Computed values

PBEsol gives Gd₄PSnTe₂ (Imma, #74) (C2/m order with 62% unlike pairs) (remark: doubtful) a DOS within ~0.4 eV of EF of 1.901 states/eV per atom.
HSE06 predicts that Cu₃NiSe₄ (P-43m, #215) has a DOS within ~0.4 eV of EF of 0.489 states/eV per atom and a max. Γ phonon freq. (computed cell) of 239.6 1/cm.